Computed values

GaAl4PSb4 (R3m) ((0001) in-plane biaxial strain of +1%) was studied in vdW-DF-cx, where its calculated band gap equals 0.16 eV. Indium at the zinc position in wurtzite zinc telluride (P63mc) (at the chemical potential limit most favorable to the defect) was studied in r2SCAN+rVV10 with HSE06 band edges (remark: further charges may be stable), where its formation energy with Fermi level in mid gap equals 0.64 eV.